Computed values

NiSnTe [F-43m], wavelength: 633, thickness: 10
functional: PBEsol
volume-normalized absorption cross-section of a small spherical particle in water, averaged over λ = 700–1350 nm: 3.6 μm² per μm³
average interband ε2 from 800 to 2500 nm: 58.3

PdTe4Se3 [R-3m]
functional: r2SCAN+rVV10
volume-normalized absorption cross-section of a small spherical particle in water, averaged over λ = 700–1350 nm: 1.6 μm² per μm³
volume-normalized absorption cross-section of a small spherical particle in water, averaged over λ = 400–700 nm: 6.9 μm² per μm³

Nb2In7C [R3m]
functional: r²SCAN
volume-normalized absorption cross-section of a small spherical particle in water, averaged over λ = 700–1350 nm: 2.0 μm² per μm³
volume-normalized absorption cross-section of a small spherical particle in water, averaged over λ = 400–700 nm: 8.1 μm² per μm³

C15 Laves phase BaPd2 [Fd-3m]
functional: r²SCAN
volume-normalized absorption cross-section of a small spherical particle in water, averaged over λ = 700–1350 nm: 3.4 μm² per μm³
volume-normalized absorption cross-section of a small spherical particle in water, averaged over λ = 400–700 nm: 13.9 μm² per μm³

PtGa [P213]
functional: r²SCAN
volume-normalized absorption cross-section of a small spherical particle in water, averaged over λ = 700–1350 nm: 4.0 μm² per μm³
volume-normalized absorption cross-section of a small spherical particle in water, averaged over λ = 400–700 nm: 11.0 μm² per μm³

Ti2NbAu [P42/mmc], wavelength: 633, thickness: 10
functional: r²SCAN
volume-normalized absorption cross-section of a small spherical particle in water, averaged over λ = 700–1350 nm: 2.6 μm² per μm³
average interband ε2 from 800 to 2500 nm: 65.1

In4Sn [P-3m1]
functional: r2SCAN+rVV10
volume-normalized absorption cross-section of a small spherical particle in water, averaged over λ = 700–1350 nm: 0.9 μm² per μm³
volume-normalized absorption cross-section of a small spherical particle in water, averaged over λ = 400–700 nm: 3.1 μm² per μm³

MgRh6P4 [P-6m2], wavelength: 633, thickness: 10
functional: PBE
volume-normalized absorption cross-section of a small spherical particle in water, averaged over λ = 700–1350 nm: 5.4 μm² per μm³
average interband ε2 from 800 to 2500 nm: 29.7